First-principles data

According to r2SCAN+rVV10, trigonal tungsten sulfoselenide (WSeS) in P-3m1 has a shortest W–S distance of 2.41 Å and a shortest W–Se distance of 2.52 Å. At the DFT (r2SCAN) level, rhombohedral AlO6Y3 in R-3 shows a shortest Al–O distance of 1.94 Å and a shortest Y–O distance of 2.21 Å. According to DFT (r2SCAN), monoclinic AgAu6Zn2 in C2/m has a shortest Au–Zn distance of 2.70 Å and a shortest Ag–Au distance of 2.80 Å. At the DFT (r2SCAN) level, monoclinic cesium metagermanate (Cs2GeO3) in P2_1/c shows a shortest Ge–O distance of 1.73 Å and a shortest Cs–O distance of 2.90 Å.